compound, symmetry, method, remark, formation energy [eV atom⁻¹]
Ta6C3N, R3, LDA, doubtful: it includes the strain energy of another functional's geometry, -0.79